First-principles data

| Crystal | Space group | Theory | Result |
|---|---|---|---|
| Ge1 Na2 O6 Rh2 | C2/m, No. 12 | r²SCAN | number of 2p electrons per oxygen atom in filled states 5.0; barycentre of the filled part of the O 2p band referenced to the valence band edge E_v -4.25 eV |
| Cl1 O4 Pb1 Tc1 | Pmn21, No. 31 | r²SCAN | number of 2p electrons per oxygen atom in filled states 4.6; barycentre of the filled part of the O 2p band referenced to the valence band edge E_v -2.51 eV; number of 3p electrons per chlorine atom in filled states 5.5; barycentre of the filled part of the Cl 3p band referenced to the valence band edge E_v -1.00 eV |
| Bi2 Ni2 Pr1 | P4/nmm, No. 129 | r²SCAN | number of 6p electrons per bismuth atom in filled states 3.5; occupied Bi 6p band centre relative to E_F -3.65 eV |
| Mo1 S3 Te1 W1 | P3m1, No. 156 | r²SCAN+rVV10 | number of 5d electrons per tungsten atom in filled states 4.9; occupied W 5d band centre relative to E_F -4.63 eV; number of 4d electrons per molybdenum atom in filled states 5.3; occupied Mo 4d band centre relative to E_F -3.52 eV; number of 5s electrons per tellurium atom in filled states 1.8; occupied Te 5s band centre relative to E_F -11.74 eV |